DFT results

* KSbO3-type Ir$_3$La$_3$O$_{11}$: DFT (r2SCAN) (remark: without LO-TO splitting) highest phonon wavenumber at q = 0 (without LO–TO splitting) 642 cm⁻¹
* olivine-type AsLiMgO$_4$: DFT (r2SCAN) (remark: without LO-TO splitting) highest phonon wavenumber at q = 0 (without LO–TO splitting) 903 cm⁻¹
* AsB$_4$PSb$_2$ [R3m], -1% strain applied along the [11-20] axis: DFT (PBEsol) (remark: without LO-TO splitting) highest phonon wavenumber at q = 0 (without LO–TO splitting) 763 cm⁻¹
* Mg3PdO2(BO3)2 [C2/m]: DFT (r2SCAN) (remark: without LO-TO splitting) highest phonon wavenumber at q = 0 (without LO–TO splitting) 1433 cm⁻¹
* C$_2$Ge$_2$Si$_3$ [R3m]: MACE-MPA-0 (machine-learned potential) (remark: without LO-TO splitting) highest phonon wavenumber at q = 0 (without LO–TO splitting) 678 cm⁻¹
* ordered Ta$_{0.5}$Nb$_{0.5}$C [P-6m2]: DFT (PBEsol) (remark: without LO-TO splitting) highest phonon wavenumber at q = 0 (without LO–TO splitting) 692 cm⁻¹
* MgSn$_5$ [P-62m], +2.25% strain applied along the [0001] axis: DFT (r2SCAN) (remark: without LO-TO splitting) highest phonon wavenumber at q = 0 (without LO–TO splitting) 143 cm⁻¹
* AsLa$_2$Ni [Pnma]: SevenNet-0 (machine-learned potential) (remark: without LO-TO splitting) highest phonon wavenumber at q = 0 (without LO–TO splitting) 172 cm⁻¹
* C$_4$HfSiTi$_2$ [P3m1]: PET-OMAD-S (machine-learned potential) (remark: without LO-TO splitting) highest phonon wavenumber at q = 0 (without LO–TO splitting) 804 cm⁻¹
* In$_5$IrLa [P4/mmm]: DFT (r2SCAN) (remark: without LO-TO splitting) highest phonon wavenumber at q = 0 (without LO–TO splitting) 173 cm⁻¹
* RbKB₂H₈ [R3̄m, no. 166]: DFT (r2SCAN) (remark: without LO-TO splitting) highest phonon wavenumber at q = 0 (without LO–TO splitting) 2396 cm⁻¹
* Mg₈SeSTe₆ [Pm, No. 6], under uniaxial strain of +2% in the [010] direction, other dimensions fixed: DFT (r2SCAN) (remark: without LO-TO splitting) highest phonon wavenumber at q = 0 (without LO–TO splitting) 303 cm⁻¹
* AsGaInP [P3m1]: DFT (r2SCAN) (remark: without LO-TO splitting) highest phonon wavenumber at q = 0 (without LO–TO splitting) 342 cm⁻¹
* Rb2NpO2Br4 [C2/m]: r²SCAN+rVV10 (remark: has imaginary modes; without LO-TO splitting) highest phonon wavenumber at q = 0 (without LO–TO splitting) 944 cm⁻¹
* HfTi3P2 [I4mm]: DFT (PBEsol) (remark: without LO-TO splitting) highest phonon wavenumber at q = 0 (without LO–TO splitting) 402 cm⁻¹
* NbRu$_3$ [P6$_3$/mmc]: DFT (r2SCAN) (remark: without LO-TO splitting) highest phonon wavenumber at q = 0 (without LO–TO splitting) 221 cm⁻¹
* LaPd2F11 [I4/mcm]: DFT (r2SCAN) (remark: has imaginary modes; without LO-TO splitting) highest phonon wavenumber at q = 0 (without LO–TO splitting) 688 cm⁻¹
* BiGd$_2$O$_2$ [I4/mmm]: DFT (r2SCAN) (remark: without LO-TO splitting) highest phonon wavenumber at q = 0 (without LO–TO splitting) 509 cm⁻¹
* Hf2V3Ni [R-3m], on the lattice of Ta2V3Ni: PET-OMat-S (machine-learned potential) (remark: without LO-TO splitting) highest phonon wavenumber at q = 0 (without LO–TO splitting) 355 cm⁻¹
* ordered La$_3$In$_{0.5}$Ga$_{0.5}$ [P-6m2]: PET-MAD-S 1.6 (machine-learned potential) (remark: without LO-TO splitting) highest phonon wavenumber at q = 0 (without LO–TO splitting) 127 cm⁻¹
* Cd4Sn2SeTe5 [P3m1]: MACE-MPA-0 (machine-learned potential) (remark: without LO-TO splitting) highest phonon wavenumber at q = 0 (without LO–TO splitting) 126 cm⁻¹
* CaCrNbO$_6$Sr [Pc]: r²SCAN+U (remark: without LO-TO splitting) highest phonon wavenumber at q = 0 (without LO–TO splitting) 814 cm⁻¹
* Ga$_2$LaPdSi [I4mm]: MACE-MPA-0 (machine-learned potential) (remark: without LO-TO splitting) highest phonon wavenumber at q = 0 (without LO–TO splitting) 297 cm⁻¹
* Co$_3$Fe$_3$Ni [Fmm2]: MACE-MPA-0 (machine-learned potential) (remark: without LO-TO splitting) highest phonon wavenumber at q = 0 (without LO–TO splitting) 270 cm⁻¹
* ordered ZnS$_{0.8}$Te$_{0.2}$ [R3m], at 1.5 gigapascals: hybrid DFT (HSE06) (remark: without LO-TO splitting) highest phonon wavenumber at q = 0 (without LO–TO splitting) 346 cm⁻¹
* B$_2$Co$_3$In$_2$ [Cmmm]: DFT (PBEsol) (remark: without LO-TO splitting) highest phonon wavenumber at q = 0 (without LO–TO splitting) 847 cm⁻¹
* Ag2MgZnAs2 [P-4m2]: DFT (PBEsol) (remark: without LO-TO splitting) highest phonon wavenumber at q = 0 (without LO–TO splitting) 237 cm⁻¹
* HgTlAsSe [R3m]: PET-OMAD-S (machine-learned potential) (remark: without LO-TO splitting) highest phonon wavenumber at q = 0 (without LO–TO splitting) 190 cm⁻¹
* La2InRhO6 [P21/c]: DFT (r2SCAN) (remark: without LO-TO splitting) highest phonon wavenumber at q = 0 (without LO–TO splitting) 634 cm⁻¹
* Ba3Fe2O5Br2 [I213]: r²SCAN+U (remark: has imaginary modes; without LO-TO splitting) highest phonon wavenumber at q = 0 (without LO–TO splitting) 756 cm⁻¹
* CrFe$_4$Ti$_6$W [I4/mmm]: PET-OMat-S (machine-learned potential) (remark: without LO-TO splitting) highest phonon wavenumber at q = 0 (without LO–TO splitting) 353 cm⁻¹
* Mo3WN2 [Pmm2], -1% uniaxial strain along [001]: DFT (PBEsol) (remark: without LO-TO splitting) highest phonon wavenumber at q = 0 (without LO–TO splitting) 605 cm⁻¹